We ran r2SCAN on Ba3PuRe2N8 (space group P-3m1) and found that its EFG Vzz (Re) is -4.30 ×10²¹ V/m², its Re-site field-gradient asymmetry parameter is 0.02, its absolute value of the nuclear quadrupole coupling constant of rhenium is 202 MHz and its highest-frequency Re NQR line is 60.5 MHz. When Ca2Fe5B4 (space group Fmmm) is calculated with r2SCAN, the EFG Vzz (Ca) is -3.43 ×10²¹ V/m², the Ca-site field-gradient asymmetry parameter is 0.49, the absolute value of the nuclear quadrupole coupling constant of calcium is 3.39 MHz, the highest-frequency Ca NQR line is 0.708 MHz, the EFG Vzz (B) is 0.74 ×10²¹ V/m² and the B-site field-gradient asymmetry parameter is 0.04.